{"formula": "PbSe3", "sg": "P2_1/m", "case": "free holes", "xc": "HSE06 + SOC", "highest power factor over relaxation time (300 K) [×10¹⁰ W/(m K² s)]": 24, "highest power factor over relaxation time (600 K) [×10¹⁰ W/(m K² s)]": 54, "highest power factor over relaxation time (900 K) [×10¹⁰ W/(m K² s)]": 77}
{"formula": "PuCr2Na2S6", "sg": "C2/m", "xc": "HSE", "theoretical least direct gap [eV]": 2.19}
{"formula": "AuNi4La", "sg": "F-43m", "xc": "r²SCAN", "states at the Fermi level [per eV per atom]": 0.78}
{"formula": "Ag2SrAs2", "sg": "I4/mmm", "xc": "r²SCAN", "plasma frequency [eV]": 3.03, "rms Fermi velocity [×10⁵ m/s]": 4.66, "resistivity times mean free path [×10⁻¹⁶ Ω m²]": 28.0, "lowest plasma frequency [eV]": 3.03, "highest plasma frequency [eV]": 3.04, "resistivity times mean free path along best axis [×10⁻¹⁶ Ω m²]": 24.5}
{"formula": "Ca5Au4Tl", "sg": "P4/mmm", "xc": "SevenNet-0 (machine-learned potential)", "elastic constant C44 [GPa]": 15.49, "Poisson's ratio (Hill average)": 0.353, "longitudinal speed of sound in a polycrystal [km/s]": 2.856, "transverse speed of sound in a polycrystal [km/s]": 1.360, "elastic Debye temperature [K]": 155.2}
{"formula": "CsKPdICl3", "sg": "Pm", "xc": "GGA-PBEsol", "remark": "doubtful", "static dielectric constant": 5.7}
{"formula": "Sc8Si3AsTe4", "sg": "R-3m", "xc": "r²SCAN", "reflectance (450 nm) [%]": 39, "reflectance (550 nm) [%]": 38, "reflectance (633 nm) [%]": 45, "reflectance (650 nm) [%]": 46}
{"formula": "In2Al4As3P3", "sg": "P3m1", "case": "+1.5% biaxial strain in the (0001) plane", "xc": "HSE", "volume [Å³/atom]": 23.8}
{"formula": "Al8Fe4Er", "sg": "I4/mmm", "xc": "r2SCAN+DMFT at 600 K with a fixed double counting, paramagnetic, with an assumed rate for phonons", "resistivity at 600 K by DMFT [μΩ cm]": 107}
{"formula": "copper thiochromite (CuCr2S4)", "sg": "Pnma", "xc": "r²SCAN", "electrons per atom (filled shells, Cu 3d)": 9.5, "band centre from the Fermi level (filled shells, Cu 3d) [eV]": -2.63, "electrons per atom (filled shells, Cr 3d)": 4.7, "band centre from the Fermi level (filled shells, Cr 3d) [eV]": -2.52, "electrons per atom (filled shells, S 3p)": 4.7, "band centre from the Fermi level (filled shells, S 3p) [eV]": -3.46}
{"formula": "Ga2Zn2Ba3", "sg": "C2/m", "xc": "r²SCAN", "elastic constant (C11) [GPa]": 42.3, "elastic constant (C12) [GPa]": 19.9, "elastic constant (C13) [GPa]": 22.7, "elastic constant (C22) [GPa]": 43.0, "elastic constant (C23) [GPa]": 8.3, "elastic constant (C33) [GPa]": 44.8}
{"formula": "orthorhombic palladium disulfide", "xc": "r2SCAN+rVV10", "exfoliation energy [meV/Å²]": 26.4, "exfoliation energy without the dispersion term [meV/Å²]": 9.21}